DFT results

Task: estimate the r2SCAN+rVV10 shifted to the HSE06 gap result for C12H16N6Zn [Fddd].
Answer: refractive index at 589 nm for light polarized along a 1.60, n_b(589 nm) 1.75 and c-axis refractive index at 589 nm 2.07

Q: What does r²SCAN give for Sc₆Ru₅Ag [Immm]?
A: The worst-axis resistivity scaling figure of merit ρ_0 × λ is 11.5 ×10⁻¹⁶ Ω m².